| compound | symmetry | functional | result |
|---|---|---|---|
| Ni5RuPt4 | P4/mmm | r²SCAN | worst-axis resistivity scaling figure of merit ρ0 × λ 13.4 ×10⁻¹⁶ Ω m²; spin polarization of the current 17 % |
| LiRh2Be2 | P4/mbm | r²SCAN | worst-axis resistivity scaling figure of merit ρ0 × λ 15.1 ×10⁻¹⁶ Ω m² |
| Mg3Zn2 | P42/mnm | r²SCAN | worst-axis resistivity scaling figure of merit ρ0 × λ 13.4 ×10⁻¹⁶ Ω m² |
| Mg2RhB6 | Pbam | r²SCAN | worst-axis resistivity scaling figure of merit ρ0 × λ 125 ×10⁻¹⁶ Ω m² |